Crystal  Theory  Remark  Result  measured
film of cubic ZnS(110) on cubic SiGe(110), coincidence cell 2  HSE06  this method missed its lab check  band offset VBM(ZnS) − VBM(SiGe) -2.13 eV  -
R-3 ZnTiO3(0001) on R-3m Sb2Te3(0001)  r²SCAN+rVV10 with HSE06 band edges  -  band offset VBM(ZnTiO3) − VBM(Sb2Te3) -1.59 eV; band offset CBM(ZnTiO3) − CBM(Sb2Te3) 2.96 eV  -
film of monoclinic Cu2SiSe3(010) on cubic Si(110)  r²SCAN+rVV10 with HSE06 band edges  -  band offset VBM(Cu2SiSe3) − VBM(Si) -0.0388 eV; band offset CBM(Cu2SiSe3) − CBM(Si) 0.259 eV  -
film of orthorhombic SrCaSi(100) on orthorhombic Rb2P3(001)  r²SCAN+rVV10 with HSE06 band edges  -  band offset VBM(SrCaSi) − VBM(Rb2P3) 0.59 eV; band offset CBM(SrCaSi) − CBM(Rb2P3) 0.07 eV  -
film of monoclinic Al2Ge2O7(110) on cubic CdS(110)  r²SCAN+rVV10 with HSE06 band edges  -  band offset VBM(Al2Ge2O7) − VBM(CdS) -1.70 eV; band offset CBM(Al2Ge2O7) − CBM(CdS) 1.85 eV  -
film of tetragonal TlInTe2(110) on rhombohedral InSe(0001)  r²SCAN+rVV10 with HSE06 band edges  -  band offset VBM(TlInTe2) − VBM(InSe) 1.14 eV; band offset CBM(TlInTe2) − CBM(InSe) 0.92 eV  -
film of tetragonal HfO2(001) on tetragonal Cu2ZnSnS4(001), coincidence cell 2  r²SCAN+rVV10 with HSE06 band edges  -  band offset VBM(HfO2) − VBM(Cu2ZnSnS4) -4.02 eV  -
film of orthorhombic Al4CO4(010) on monoclinic SrAl4O7(100)  r²SCAN+rVV10 with HSE06 band edges  -  band offset VBM(Al4CO4) − VBM(SrAl4O7) -0.428 eV; band offset CBM(Al4CO4) − CBM(SrAl4O7) -0.811 eV  -
film of rhombohedral RbLuSe2(0001) on rhombohedral Al2O3(0001)  r²SCAN+rVV10 with HSE06 band edges  -  band offset VBM(RbLuSe2) − VBM(Al2O3) 4.64 eV; band offset CBM(RbLuSe2) − CBM(Al2O3) -0.905 eV  -
film of cubic K2PdCl6(100) on cubic PbSe(100)  r²SCAN+rVV10 with HSE06 band edges  -  band offset VBM(K2PdCl6) − VBM(PbSe) -2.11 eV  -
film of cubic CdTe(110) on cubic InSb(110)  HSE06  -  band offset VBM(CdTe) − VBM(InSb) -0.76 eV  the interface of InSb with CdTe: valence band offset 0.87 eV (in size)
film of tetragonal AlInAs2(112) [zincblende (110)] on tetragonal AgInSe2(110), coincidence cell 2  HSE06  not checked against measurements  band offset VBM(AlInAs2) − VBM(AgInSe2) 0.36 eV; band offset CBM(AlInAs2) − CBM(AgInSe2) 0.88 eV  -
film of cubic CsF(100) on SnSe(010) [Cmcm]  r²SCAN+rVV10 with HSE06 band edges  -  band offset VBM(CsF) − VBM(SnSe) -3.20 eV; band offset CBM(CsF) − CBM(SnSe) 3.66 eV  -
film of cubic InAs(110) on cubic CuI(110)  r²SCAN+rVV10  not checked against measurements  band offset VBM(InAs) − VBM(CuI) -0.32 eV; band offset CBM(InAs) − CBM(CuI) -1.83 eV  -
film of rhombohedral MnTiO3(10-14) on monoclinic ZrS3(001)  r²SCAN+rVV10 with HSE06 band edges  -  band offset VBM(MnTiO3) − VBM(ZrS3) 0.388 eV; band offset CBM(MnTiO3) − CBM(ZrS3) 1.78 eV  -
P63/mmc Zr2N2S(0001) on F-43m LiZnN(110)  r²SCAN+rVV10 with HSE06 band edges  -  band offset VBM(Zr2N2S) − VBM(LiZnN) 0.68 eV; band offset CBM(Zr2N2S) − CBM(LiZnN) 0.22 eV  -
P4/nmm SnO(001) on I-42d CuPN2(101)  r²SCAN+rVV10 with HSE06 band edges  -  band offset VBM(SnO) − VBM(CuPN2) 1.66 eV; band offset CBM(SnO) − CBM(CuPN2) -1.39 eV  -
I-42d MgSiAs2(001) on P-4m2 InGaP2(001) [zincblende (100)], fit 3  r²SCAN+rVV10  not checked against measurements  band offset VBM(MgSiAs2) − VBM(InGaP2) 0.07 eV; band offset CBM(MgSiAs2) − CBM(InGaP2) 0.14 eV  -
film of monoclinic SrAl4O7(001) on tetragonal CuInTe2(110)  r²SCAN+rVV10 with HSE06 band edges  -  band offset VBM(SrAl4O7) − VBM(CuInTe2) -2.99 eV; band offset CBM(SrAl4O7) − CBM(CuInTe2) 1.77 eV  -
film of orthorhombic BaCO3(001) on tetragonal Ba2TiSi2O8(110), coincidence cell 2  r²SCAN+rVV10 with HSE06 band edges  -  band offset VBM(BaCO3) − VBM(Ba2TiSi2O8) 0.189 eV; band offset CBM(BaCO3) − CBM(Ba2TiSi2O8) 0.592 eV  -
film of orthorhombic YAlO3(100) on orthorhombic YCrO3(100)  r²SCAN+rVV10 with HSE06 band edges  -  band offset VBM(YAlO3) − VBM(YCrO3) -1.27 eV; band offset CBM(YAlO3) − CBM(YCrO3) 1.65 eV  -
P63/mmc K3Sb(0001) on P63/mmc MoSe2(0001), fit 2  r²SCAN+rVV10 with HSE06 band edges  -  band offset VBM(K3Sb) − VBM(MoSe2) 0.895 eV; band offset CBM(K3Sb) − CBM(MoSe2) 0.362 eV  -
film of monoclinic ZnWO4(110) on orthorhombic Sr3SiO(100)  r²SCAN+rVV10 with HSE06 band edges  -  band offset VBM(ZnWO4) − VBM(Sr3SiO) -4.33 eV; band offset CBM(ZnWO4) − CBM(Sr3SiO) -0.67 eV  -
film of cubic Tl2PtCl6(111) on hexagonal BeO(10-10)  r²SCAN+rVV10 with HSE06 band edges  -  band offset VBM(Tl2PtCl6) − VBM(BeO) 0.963 eV; band offset CBM(Tl2PtCl6) − CBM(BeO) -6.07 eV  -